Computed values

Calculations on a (100)-oriented surface of Sr2ScGaTe5 (Cmc21, #36) (Sr2ScGaTe5 termination above Sr2ScGaTe5) with r²SCAN+rVV10 yield a surface energy of 0.72 J/m².